DFT results

Calculations on a Br(Se) center (site 6 of 9) in Ti₂Sn₃SSe₉ in P1 (1-in-18 replacement) with PET-OMAD-S (machine-learned potential) (remark: doubtful: it includes the strain energy of another functional's geometry) yield an energy of substitution of -0.98 eV.
With DFT (r2SCAN), we obtain for La3CrTiN6 in Cm (remark: the magnetic order is undecided) a net spin moment of 0.09 Bohr magnetons per atom.
With r2SCAN + SOC, we obtain for electron carriers in BaHfN₂ in P4/nmm a (PF/τ)_max (300 K) of 7.0 ×10¹⁰ W/(m K² s), a (PF/τ)_max (600 K) of 18 ×10¹⁰ W/(m K² s) and a (PF/τ)_max (900 K) of 36 ×10¹⁰ W/(m K² s).
With DFT (r2SCAN), we obtain for Ti₃CSb in Cmcm a formation energy per atom of -0.78 eV per atom.
Calculations on Li₂Dy₂ZrS₆ in C2/m with hybrid DFT (HSE06) (remark: 4f levels left out) yield a theoretical direct band gap of 2.97 eV.
With r2SCAN+U, we obtain for Zn₂CoO₄ in P4₁22 (T = 600 K) a cubic anharmonic force as a percentage of the harmonic force at classical thermal displacements of 23, a Γ_4ph as a percentage of Γ_total for heat-carrying phonons of 10 and a percentage contribution of tunneling to thermal conductivity of 12.
Calculations on BaCaZnP2 in Cmc21 (at 600 K) with r2SCAN+rVV10 yield an a-axis κ_ph within one 100 nm crystallite of 1.8 W/m·K, a lattice contribution to the thermal conductivity along b within one grain of size 100 nm of 0.63 W/m·K and a κ_L along c in a single 100 nm grain of 0.86 W/m·K.
Calculations on Sr₂GeO₄ in Pna2₁ with DFT (r2SCAN) yield a wavenumber of the most intense Raman band of 769 cm^-1, a percent area of the most intense Raman band of 18, a Raman efficiency of the strongest peak of 46 ×10⁻⁹ per cm per sr, a spectrally integrated Raman efficiency (all bands) of 250 ×10⁻⁹ per cm per sr and a ⟨ε_∞⟩ of 3.23.